Calculated properties

Task: estimate the r2SCAN with HSE06 band edges result for Hf3Ir on amorphous ZrO2 (remark: a learned potential made the glass; doubtful).
Answer: EF − Ev at the interface 4.26 eV

Q: What does HSE give for a La–Ga defect pair (La_Zr–Ga_Zr) in m-ZrO2 (remark: the host may rearrange around Ga_Zr–La_Zr(+1); a lower state of Ga_Zr–La_Zr(+1) may be missing; the host may rearrange around Ga_Zr(+2); the host may rearrange around La_Zr(+2))?
A: The complex binding energy (Fermi level at the host's own trapped hole's level, > 0 is attractive) is 1.54 eV.

Q: What does HSE give for Cd4HfSiO8 in P2/m, #10?
A: The D_calc is 7.741 g/cm³, the average nearest-neighbor distance ⟨dNN⟩ is 2.034 Å, the a-axis lattice constant is 5.514 Å, the unit cell dimension b is 3.087 Å, the c is 9.900 Å and the cell angle beta (conventional cell) is 93.37 deg.

Q: What does r²SCAN give for TiSnO4 in I-4m2?
A: The B/G ratio is 3.62, the P-wave velocity VP is 7.11 km s⁻¹, the shear wave velocity is 3.19 km s⁻¹, the mean sound velocity vm is 3.60 km s⁻¹, the characteristic Debye temperature Θ is 461 K and the minimum phonon thermal conductivity is 1.4 W/mK.

Task: estimate the r²SCAN result for pseudocubic Si3P4 in P-43m, #215 (T/K = 600).
Answer: phonon frequency at 50% of cumulative κ_lat (grain size 100 nm) 121 cm^-1 and phonon frequency at 90% of cumulative κ_lat (grain size 100 nm) 226 cm^-1

Task: estimate the r²SCAN result for a-In0.17As0.35Se0.48 (remark: a learned potential made the glass).
Answer: low-frequency dielectric constant 15.908

Task: estimate the r²SCAN result for ZrTaGa2 in Pnma, #62.
Answer: perceptual lightness L* 76, colour parameter a* 2, b* value 3 and CIELAB chroma 4

Task: estimate the SevenNet-l3i5 (machine-learned potential) result for Ta3V2CN4 in P3m1, #156.
Answer: C11 457.3 GPa, C12 270.8 GPa, C13 174.1 GPa, C33 649.8 GPa and C44 -76.95 GPa

Task: estimate the r2SCAN with HSE06 band edges result for the P vacancy (V_P) in Be2Ge2AsP3 in C2, #5 (crystallographic site 2b, atomic coordinates (0, 0.78, 0.5)).
Answer: ZPL position for electron capture by a center of charge +1 0.83 eV, reorganization energy for electron capture by the q = +1 defect 0.16 eV, average vibrational quantum for electron capture by a centre of charge +1 36 meV, lower bound on the HR factor for electron capture at charge +1 4.4, classical barrier for nonradiative electron capture in the +1 charge state 0.70 eV and luminescence peak if a centre of charge +1 captures an electron radiatively 0.67 eV

Q: What does r²SCAN give for Sc8Fe2Pd in C2/m?
A: The largest sphere-integrated spin magnetic moment is 1.96 μB.

Q: What does r²SCAN give for LiRu4RhPd2 in P-3m1, #164?
A: The ΔEf is -0.09 eV/atom.

Task: estimate the r²SCAN result for the crystalline Cr–Al2O3 interface, interfacial oxygen 2 nm⁻² (remark: a learned potential made the glass).
Answer: separated-electrode WF 4.958 eV and unrelaxed W_sep 2.336 J/m2

Q: What does r²SCAN give for Y3Co8Sn4 in P63mc, #186?
A: The C11 is 182 GPa, the C12 is 90.2 GPa, the C13 is 65.4 GPa, the C33 is 195 GPa and the C44 is 43.3 GPa.

Q: What does r²SCAN give for CsCuAlF6 in Pnma, #62?
A: The magnetic moment per atom is 0.00 μB/atom.

Q: What does r²SCAN give for T′-Nd2CuO4 in I4/mmm (at 300 K)?
A: The phonon frequency at 50% of cumulative κ_lat (grain size 100 nm) is 115 cm^-1 and the phonon frequency at 90% of cumulative κ_lat (grain size 100 nm) is 422 cm^-1.

Task: estimate the HSE12 result for AgCdInSe3 in Cm.
Answer: computed band gap 1.05 eV

Task: estimate the PET-OMat-S (machine-learned potential) result for RuCo3Cu in R3m.
Answer: atomic volume 11.8 Å³ per atom

Q: What does HSE give for NiSi(212)/Si(001) contact with Bi dopant atoms on interfacial Si sites (incorporated dose: 1.69x10^14 at/cm2) (remark: the contact is strongly strained; a lone dopant may differ; an idealized interface; the same calculation in r2SCAN failed its lab check)?
A: The energy on the substitutional site in the interior of Si relative to the main interface site is 1.12 eV, the energy difference ΔE (substitutional site in the 3rd Si atomic plane minus main interfacial site) is 0.32 eV, the ΔE (substituting for Si in Si atomic layer 2, relative to the main interface site) is 0.15 eV, the substitutional impurity energy in the first atomic plane of silicon, referenced to the principal interfacial site is 0.00 eV and the energy at the Si site in bulk NiSi relative to the main interface site is 1.65 eV.

Q: What does r²SCAN give for a neutral Au-on-In antisite (Au_In) in Ca3AuIn3Ge2 in P31m, #157 (simulation box of 27 atoms)?
A: The avg. 1NN radial relaxation around the defect (+ outward, − inward) is -0.037 Å and the largest displacement of a host atom is 0.128 Å.

Q: What does r2SCAN+rVV10 give for P-AuBr?
A: The mean Bader basin volume V_Bader of Au is 23.1 Å³ and the mean Bader basin volume V_Bader of Br is 31.3 Å³.

Task: estimate the r2SCAN+rVV10 result for La4Ir9B2 in P-3m1.
Answer: modulus of rigidity 80 GPa and Young's modulus E 211 GPa

Task: estimate the r2SCAN+rVV10 result for NiGeS3 in C2/m, #12.
Answer: C46 3.0 GPa

Q: What does HSE give for a H–Cl defect pair (H_i–Cl_O) in corundum (Al2O3) (remark: a lower state of Cl_O–H_i(+3) may be missing)?
A: The (+3/+2) level relative to the valence band maximum is 0.38 eV and the (+3/+2) level's depth below the conduction band minimum is 7.73 eV.

Task: estimate the r²SCAN result for a N–Cl defect pair (N_O–Cl_O) in wurtzite ZnO.
Answer: complex binding energy (Cl_O⁺¹ + N_O⁰ -> (Cl_O-N_O)⁺¹, > 0 is attractive) 0.09 eV and complex binding energy (Cl_O⁺¹ + N_O⁻¹ -> (Cl_O-N_O)⁰, > 0 is attractive) 0.46 eV

Task: estimate the r2SCAN+D4 result for Tl3VS4 in I-43m, #217.
Answer: ΔEf -0.74 eV/atom

Task: estimate the r2SCAN+rVV10 result for Al(111) on WSi2(001) (molybdenum disilicide structure).
Answer: interfacial cleavage energy 2.49 J/m2, adhesion work (no more than twice the surface energy of the metal) 2.06 J/m2, equilibrium wetting angle θeq 0 deg and interfacial spacing d 2.12 Å

Q: What does r2SCAN+rVV10 give for a FeSe2(001) [Pnnm]/SnNb2O6(100) [C2/c] stack?
A: The work of separation (WoS) is 0.81 J/m2, the minimum distance across the interface d_min is 2.58 Å and the interface dipole is 0.85 eV.

Task: estimate the r2SCAN+rVV10 result for ottemannite Sn2S3 in Pnma, #62 (T/K = 600).
Answer: median mean free path of heat-carrying phonons 6.3 nm, thermal-conductivity-weighted median phonon group velocity 1.8 km s⁻¹ and median τ of heat-carrying phonons 3.5 ps

Q: What does r²SCAN give for Ti2WSi6 in C222, #21?
A: The resistivity–mean free path product along the worst axis is 24.0 ×10⁻¹⁶ Ω m².

Q: What does r²SCAN give for ZnAs2 in P43212, #96?
A: The energy above the convex hull is 0.0 meV per atom, the E_coh per atom is 2.62 eV/atom and the D_calc is 5.11 g/cm³.
Experiment gives ZnAs2 (monoclinic, P21/c) a density of 4.94 g/cm³.

Q: What does r2SCAN + SOC give for CaPo in Fm-3m (remark: The undoped crystal's own electrons and holes change the coefficient by 10 μV/K or more up to 10¹⁸ per cm³ at 900 K, and the second set's often at heavier doping and lower temperature too. Those values hang on the gap, and on giving electrons and holes the same relaxation time. r2SCAN usually makes a gap too narrow. HSE06 gives these bands a gap of 1.21 eV)?
A: The undoped electrical conductivity over relaxation time at 600 K is 0.00053 ×10¹⁸ per Ω m s and the undoped electrical conductivity over relaxation time at 900 K is 0.022 ×10¹⁸ per Ω m s.

Q: What does r²SCAN give for Sr2Zn6Sn3 in P-62m, #189?
A: The imaginary part of the interband dielectric function at 3 eV is 21 and the imaginary part of the interband dielectric function at 5 eV is 4.9.